Calculated properties

compound, symmetry, functional, nearest neighbours (B–B) [Å], nearest neighbours (Nb–B) [Å], nearest neighbours (Na–B) [Å]
B4NaNb, P6/mmm, r2SCAN meta-GGA, 1.76, 2.43, 2.79